At the SCAN0 level, YSH in P63/mmc shows a cell volume V (6 atoms) of 89.97 Å³.
At the r2SCAN level, BaMg4GeSb2 in R-3m shows a cell volume V (hexagonal axes) of 679.7 Å³ and a number of formula units Z of 3.
At the PBEsol level, NbW3Co4Ge4 in Pm shows a cell volume of 158.3 Å³, a number of formula units Z of 1 and a volume per atom of 13.19 Å³.
According to EAM (force field), FeCoPtNi in Pmmm has a volume of the unit cell of 46.91 Å³ and a number of atoms in the cell of 4.